DFT results

Calculations on MnCrGa$_{2}$ [Fm$\bar{3}$m] with GGA-PBE yield a cell volume V of 215.9 Å³ and a number of atoms in the cell of 16.
Calculations on In$_{2}$GaAlN$_{4}$ [Aem2] with GGA-PBE yield a unit-cell volume of 429.4 Å³ and a number of formula units Z of 4.
Calculations on NbO$_{2}$(NO$_{3}$) [C2/c] with rev-vdW-DF2 yield a volume of the unit cell of 357.8 Å³, a number of formula units Z of 4 and a volume per atom of 12.78 Å³.
With GGA-PBEsol, we obtain for Cu2HgSnSe4 [I-4] a cell volume (16 atoms) of 388.2 Å³.
Calculations on LuCuSe$_{2}$ [Pnma] with r²SCAN+D4 yield a cell volume of 353.9 Å³ and a number of formula units Z of 4.
With GGA-PBEsol, we obtain for HfV$_{2}$Al$_{3}$In [Fmm2] a unit-cell volume (Z = 4) of 453.3 Å³ and a volume per atom of 16.19 Å³.
Calculations on wurtzite CdTe [P6$_{3}$mc] with GGA-PBEsol yield a cell volume V (Z = 2) of 137.2 Å³ and a volume per atom of 34.31 Å³.
With r²SCAN, we obtain for Sc2Ir2B [Imma] a unit-cell volume of 1454 Å³ and a number of formula units Z of 20.
Calculations on V$_{2}$Ru [P4/mmm] with r²SCAN yield a conventional cell volume of 79.26 Å³, a number of formula units Z of 2 and a volume per atom of 13.21 Å³.
Calculations on Pb$_{2}$TiVO$_{6}$ [P4mm] with r²SCAN+U yield a conventional cell volume (10 atoms) of 134.6 Å³ and a volume per atom of 13.46 Å³.
Calculations on Y$_{2}$ZnRuO$_{6}$ [Ibca] with r²SCAN yield a conventional cell volume (Z = 8) of 1027 Å³.
With r²SCAN, we obtain for InZr2TiN5 [Pmn21] a cell volume V (Z = 4) of 457.9 Å³ and a volume per atom of 12.72 Å³.
Calculations on AlSe [P63/mmc] with rev-vdW-DF2 yield a conventional cell volume of 97.02 Å³ and a number of atoms in the cell of 4.
Calculations on MgWF6 [R-3] with r²SCAN+U yield a cell volume V (hexagonal axes, Z = 3) of 321.1 Å³.
Calculations on 2H-Ag with GGA-PBEsol yield a conventional cell volume of 33.37 Å³ and a number of atoms in the cell of 2.
With r²SCAN, we obtain for YMg$_{2}$Pd [Cmcm] a cell volume (16 atoms) of 351.8 Å³.
Calculations on BaTa$_{2}$F$_{6}$ [P$\bar{3}$1m] with r²SCAN+D3(BJ)-ATM yield a conventional cell volume of 133.4 Å³ and a number of atoms in the cell of 9.
Calculations on Hf3ZrV4Ge4 [I4mm] with PET-OMat-S (machine-learned potential) yield a cell volume (24 atoms) of 401.6 Å³ and a volume per atom of 16.73 Å³.
With GGA-PBE, we obtain for CoPdNi$_{2}$ [C2/m] a unit cell volume (8 atoms) of 97.13 Å³ and a volume per atom of 12.14 Å³.
Calculations on Na$_{2}$PbGeS$_{4}$ [I$\bar{4}$2m] with HSE yield a unit cell volume of 389.6 Å³, a number of formula units Z of 2 and a volume per atom of 24.35 Å³.
Calculations on ilmenite-type LiTaO3 [R-3] with PET-OMat-S (machine-learned potential) yield a unit cell volume (hexagonal axes) of 346.2 Å³ and a number of atoms in the cell of 30.
Calculations on B$_{3}$N$_{2}$P [I$\bar{4}$m2] with GAM yield a unit cell volume of 92.45 Å³ and a number of formula units Z of 2.
With HSE06+D3, we obtain for ZnAlAsTe [R3m] a conventional cell volume (hexagonal axes, Z = 3) of 295.2 Å³.
Calculations on TaIr$_{2}$Ga [I4/mmm] with LDA yield a volume of the conventional unit cell (8 atoms) of 116.2 Å³.